Computed values

With r²SCAN+U, we obtain for Na4Mn3SiO7 (P3) a unit-cell volume (15 atoms) of 219.5 Å³ and a volume per atom of 14.63 Å³.
Calculations on Ba₂SbF₇ (P2₁/c, no. 14) with r²SCAN+rVV10 yield a cell volume V of 644.4 Å³ and a number of atoms in the cell of 40.